First-principles data

We ran DFT-HSE06 on rock-salt MgS and found that its computed minimum direct energy gap is 4.83 eV.